Simulation summary

MgLiPO$_4$ [Pnma] by r2SCAN meta-GGA => formation energy per atom -2.77 eV atom⁻¹
NiUSbN [P4/nmm] by r2SCAN+rVV10 => formation energy per atom -0.97 eV atom⁻¹
Ru$_3$GdSi$_2$ [P6/mmm] by DFT (PBE) => formation energy per atom -0.64 eV atom⁻¹
CoTi$_2$ [I4/mcm] by DFT (PBE) => formation energy per atom -0.27 eV atom⁻¹
Al$_{11}$Tc$_4$ [P$\bar{1}$] by r2SCAN meta-GGA => formation energy per atom -0.51 eV atom⁻¹
Al$_3$NiTi$_2$ [Cmcm] by r2SCAN meta-GGA => formation energy per atom -0.54 eV atom⁻¹
RuNiYSi$_2$ [I$\bar{4}$m2] by r2SCAN meta-GGA => formation energy per atom -0.91 eV atom⁻¹
AlHfC2 [P-6m2] by PET-OMat-S (machine-learned potential) => formation energy per atom -0.10 eV atom⁻¹
Be$_3$Co$_2$ [R$\bar{3}$m] by r2SCAN meta-GGA => formation energy per atom -0.15 eV atom⁻¹
CuCo$_7$Nb$_4$ [P2/m] by DFT (PBEsol) => formation energy per atom -0.16 eV atom⁻¹
Cu4Br3Cl [P-43m] by PET-OMAD-S (machine-learned potential) => formation energy per atom -0.33 eV atom⁻¹
Fe$_2$Co$_2$Li$_3$O$_8$ [C2/m] by r2SCAN meta-GGA => formation energy per atom -1.70 eV atom⁻¹